Simulation summary

r2SCAN run on cubic NiHf₂S₄ (Fd3̄m) finished: orbital-resolved DOS at EF for Ni 3d (eV⁻¹ per Ni atom) = 0.64, orbital-resolved DOS at EF for Hf 5d (eV⁻¹ per Hf atom) = 0.23, orbital-resolved DOS at EF for S 3p (eV⁻¹ per S atom) = 0.062
r2SCAN run on tetragonal Ca₂Ni₄IrSb₃ (P4̄m2) finished: orbital-resolved DOS at EF for Ca 3d (eV⁻¹ per Ca atom) = 0.29, orbital-resolved DOS at EF for Ni 3d (eV⁻¹ per Ni atom) = 0.90, orbital-resolved DOS at EF for Ir 5d (eV⁻¹ per Ir atom) = 1.50, orbital-resolved DOS at EF for Sb 5s (eV⁻¹ per Sb atom) = 0.044, orbital-resolved DOS at EF for Sb 5p (eV⁻¹ per Sb atom) = 0.42
r2SCAN run on monoclinic Mg₅InGa (C2/c) finished: orbital-resolved DOS at EF for In 5s (eV⁻¹ per In atom) = 0.075, orbital-resolved DOS at EF for In 5p (eV⁻¹ per In atom) = 0.38, orbital-resolved DOS at EF for Ga 4s (eV⁻¹ per Ga atom) = 0.077, orbital-resolved DOS at EF for Ga 4p (eV⁻¹ per Ga atom) = 0.40
r2SCAN run on trigonal TaNbGaC (P3̄m1) finished: orbital-resolved DOS at EF for Ta 5d (eV⁻¹ per Ta atom) = 0.66, orbital-resolved DOS at EF for Nb 4d (eV⁻¹ per Nb atom) = 0.67, orbital-resolved DOS at EF for Ga 4s (eV⁻¹ per Ga atom) = 0.004, orbital-resolved DOS at EF for Ga 4p (eV⁻¹ per Ga atom) = 0.13, orbital-resolved DOS at EF for C 2p (eV⁻¹ per C atom) = 0.062